First-principles data

Ca2Au5Ga3 (P-4m2) was studied in r2SCAN, where its E_hull equals 78 meV per atom, its cohesive energy per atom equals 3.51 eV/atom, its DOS at the Fermi level equals 0.32 per eV per atom, its Sommerfeld parameter γ from the bare DOS at EF equals 7.7 mJ/(mol K²), its calculated density equals 10.34 g/cm^3 and its heat of formation with spin-orbit effects included equals -0.538 eV/atom. CrTiVTe4 (Cm) was studied in r2SCAN, where its E_hull equals 22 meV per atom, its cohesive energy per atom equals 3.77 eV/atom, its DOS at the Fermi level equals 0.25 per eV per atom, its Sommerfeld parameter γ from the bare DOS at EF equals 4.13 mJ/(mol K²), its calculated density equals 6.19 g/cm^3 and its heat of formation with spin-orbit effects included equals -0.634 eV/atom. La7Rh2Te2 (Cm) was studied in r2SCAN, where its E_hull equals 53 meV per atom, its cohesive energy per atom equals 4.86 eV/atom, its DOS at the Fermi level equals 0.66 per eV per atom, its Sommerfeld parameter γ from the bare DOS at EF equals 17.3 mJ/(mol K²), its calculated density equals 6.82 g/cm^3 and its heat of formation with spin-orbit effects included equals -0.958 eV/atom. Sc2Rh4ZnGa (P4/mmm) was studied in r2SCAN, where its E_hull equals 0.0 meV per atom, its cohesive energy per atom equals 5.21 eV/atom, its DOS at the Fermi level equals 0.32 per eV per atom, its Sommerfeld parameter γ from the bare DOS at EF equals 6.00 mJ/(mol K²) and its calculated density equals 8.94 g/cm^3. Within a learned potential, quasi-harmonic to first order, at constant pressure, without any electrons' part, on a structure that the potential relaxed and DFT didn't, ScTi4Se8 (C2) is found to have a molar heat capacity Cp at room temperature using a machine-learning force field of 309 J/(mol K). Within r2SCAN, a-B27Ta15W58 (remark: a learned potential made the glass) is found to have a S_vib at room temperature of 3.51 k_B per atom and an energy of zero-point motion of 46.3 meV per atom. Within r2SCAN, V3SnN (Cmcm) is found to have an E_hull of 104 meV per atom, a cohesive energy per atom of 5.02 eV/atom, a DOS at the Fermi level of 0.48 per eV per atom, a Sommerfeld parameter γ from the bare DOS at EF of 5.60 mJ/(mol K²), a calculated density of 6.88 g/cm^3 and a heat of formation with spin-orbit effects included of -0.604 eV/atom. MgRuCuGa (Pmmm) was studied in r2SCAN, where its E_hull equals 37 meV per atom, its cohesive energy per atom equals 3.90 eV/atom, its DOS at the Fermi level equals 0.33 per eV per atom, its Sommerfeld parameter γ from the bare DOS at EF equals 3.12 mJ/(mol K²) and its calculated density equals 7.78 g/cm^3. Within r2SCAN, Ti3MnAl2 (Cmmm) is found to have an E_hull of 96 meV per atom, a cohesive energy per atom of 4.38 eV/atom, a DOS at the Fermi level of 0.47 per eV per atom, a Sommerfeld parameter γ from the bare DOS at EF of 6.60 mJ/(mol K²) and a calculated density of 4.66 g/cm^3. Within r2SCAN, ZnSe2O5 (Pbcn) is found to have a density ρ at room temperature of 4.63 g/cm^3, a static bulk modulus of 69 GPa, a bulk modulus K at T = 0 K of 67 GPa, a bulk modulus K at room temperature of 65 GPa, a heat capacity at constant pressure (T = 300 K) of 156.8 J/(mol K) and a specific heat c at room temperature of 0.516 J g⁻¹ K⁻¹. Within PET-MAD, harmonic, on a structure that the potential relaxed and DFT didn't, HfNb2O7 (C2/c) is found to have an ω_upper/ω_lower of the lowest phonon gap (MLIP, 1 if none) of 1, a zero-point energy from a machine-learned potential of 66.6 meV per atom and a vibrational entropy at 298 K from a machine-learning potential of 196 J/(mol K). Ni2Pd3Cu4 (C2/m) was studied in r2SCAN, where its E_hull equals 80 meV per atom, its cohesive energy per atom equals 4.15 eV/atom, its DOS at the Fermi level equals 0.59 per eV per atom, its Sommerfeld parameter γ from the bare DOS at EF equals 12.42 mJ/(mol K²) and its calculated density equals 10.16 g/cm^3. Within r2SCAN, Y6PtS5 (C2/m) is found to have an E_hull of 0.0 meV per atom, a cohesive energy per atom of 5.89 eV/atom, a DOS at the Fermi level of 0.27 per eV per atom, a Sommerfeld parameter γ from the bare DOS at EF of 7.7 mJ/(mol K²), a calculated density of 5.62 g/cm^3 and a heat of formation with spin-orbit effects included of -2.123 eV/atom. melt-quenched amorphous As5Ge9Sb5Se81 was studied in r²SCAN+rVV10 (remark: a learned potential made the glass), where its S_vib at room temperature equals 5.20 k_B per atom and its energy of zero-point motion equals 25.4 meV per atom. Within r2SCAN, Ba2NF (R-3m) is found to have a minimum optical phonon frequency ω_min at the Γ point (imaginary modes negative) of 58.32 cm⁻¹, an average linear CTE at room temperature of 19.53 ppm/K, a Grüneisen parameter at room temperature of 1.782, a heat capacity Cp at room temperature of 97.72 J/(mol K) and an entropy at 298.15 K of 155.32 J/(mol K). Within r²SCAN+rVV10, BaAu2SbAs (P21/m) is found to have an E_hull of 0.0 meV per atom, a cohesive energy per atom of 3.81 eV/atom, a DOS at the Fermi level of 0.38 per eV per atom, a Sommerfeld parameter γ from the bare DOS at EF of 4.45 mJ/(mol K²), a calculated density of 9.87 g/cm^3 and a heat of formation with spin-orbit effects included of -0.674 eV/atom.